DFT results

RhCu7 [Fm-3m] | LDA | cell volume 360.9 Å³ | number of formula units Z 4
NiScSn [P-62m, #189] | r2SCAN | unit cell volume 158.1 Å³ | number of formula units Z 3
Hf2Mo2N [Pmmm, #47] | r2SCAN | volume of the conventional unit cell (30 atoms) 461.4 Å³
F6PbTi [Fm-3m, #225] | r2SCAN | unit cell volume (32 atoms) 646.7 Å³
FeO6Sr2Ti [Fm-3m, #225] | r2SCAN | cell volume V (Z = 4) 464.0 Å³
InB4Sb5 [R3m] | PET-OMAD-S (machine-learned potential) | cell volume V (hexagonal axes, Z = 3) 616.7 Å³
Gd2Ag2In [P4/mbm] | r2SCAN | unit cell volume (Z = 2) 244.4 Å³
Al2Pd [P-62m, #189] | LDA | conventional cell volume 131.6 Å³ | number of atoms in the cell 9 | volume per atom 14.63 Å³
WSi2 [P4/mmm] | PET-OMat-S (machine-learned potential) | unit cell volume 48.17 Å³ | number of formula units Z 1
Cu2O4Zn [I4_1/a, #88] | PBEsol | volume of the conventional unit cell 269.9 Å³ | number of atoms in the cell 28 | volume per atom 9.638 Å³
gallium tantalate (GaTaO4) [C2/m, #12] | r²SCAN+rVV10 | cell volume V 296.3 Å³ | number of atoms in the cell 24
Zn2SiO4 [I-42d] | SOGGA11 | unit cell volume (28 atoms) 334.2 Å³